Calculated properties

When RhBiO3 (C2/m) is calculated with r2SCAN, the electron effective mass m* is 0.58 m_0. We ran r2SCAN+rVV10 on C5H5N3O4 (P21/c) and found that its electron effective mass m* is 18.00 m_0. We ran r2SCAN on CdAgRb2F6 (I4/mmm) and found that its electron effective mass m* is 3.00 m_0. When Sr4Ce3PuN8 (R-3m) is calculated with r2SCAN, the electron effective mass m* is 13.00 m_0. When K2B6H6 (Fm-3m) is calculated with r2SCAN, the electron effective mass m* is 1.10 m_0. We ran HSE06+D3 on S (P3_221) ((11-20) biaxial strain, ε∥ = +4.5%, ε⊥ = 0) (remark: doubtful) and found that its electron effective mass m* is 0.78 m_0. We ran r2SCAN on AgVO2(SeO3) (Pbcm) and found that its electron effective mass m* is 1.10 m_0. We ran r2SCAN+U on CoKTeO6 (P312) and found that its electron effective mass m* is 7.80 m_0. We ran r2SCAN on Cu4Y4K2Se9 (C2/m) and found that its electron effective mass m* is 0.67 m_0. We ran r2SCAN+D3(BJ) on Zn5S2Se2Te (R3m) and found that its electron effective mass m* is 0.16 m_0. When RbClF4 (C2/c) is calculated with r2SCAN, the electron effective mass m* is 9.50 m_0. We ran r2SCAN on Na3TeO3F3 (R3) and found that its electron effective mass m* is 0.73 m_0. We ran r2SCAN+rVV10 on Ca2Mg(NO3)6·12H2O (R-3) and found that its electron effective mass m* is 33.00 m_0. We ran r2SCAN on BiRa2KO5 (Immm) and found that its electron effective mass m* is 0.59 m_0. We ran PBEsol+U on ZnSiO3 (Pnma) and found that its electron effective mass m* is 0.33 m_0. We ran r2SCAN on Mg4KAs3 (R-3m) and found that its electron effective mass m* is 0.17 m_0. We ran r2SCAN on AlRbAsH (P6_3mc) and found that its electron effective mass m* is 0.41 m_0. We ran r2SCAN+D3(BJ) on C4H10F4GeS2 (P21/c) (at 1.5 GPa) (remark: doubtful) and found that its electron effective mass m* is 3.46 m_0. We ran r2SCAN+U on 4H-BaMnO3 (P63/mmc) and found that its electron effective mass m* is 2.20 m_0. We ran HISS on Ga7P5Sb2 (R3m) and found that its electron effective mass m* is 0.18 m_0. When Li2TlAsS4 (I-42m) is calculated with r2SCAN, the electron effective mass m* is 1.00 m_0. We ran HSE06+D3(BJ) on C16H22Br6F2As2Sn (P-1) and found that its electron effective mass m* is 1.56 m_0. When Li2MnCl4 (I-4) is calculated with PBEsol (remark: doubtful), the electron effective mass m* is 6.79 m_0. When NiNF (P-3m1) is calculated with r2SCAN+rVV10, the electron effective mass m* is 0.89 m_0.